First-principles data

When monoclinic C$_{9}$H$_{8}$BrIOSe (space group P2$_{1}$) is calculated with DFT-r2SCAN, the E$_{g}$ (r2SCAN, no SOC) is 2.73 eV.